Q: What does PBE give for Sm2SCl4 (No. 15)?
A: The cell volume is 696.4 Å³ and the number of atoms in the cell is 28.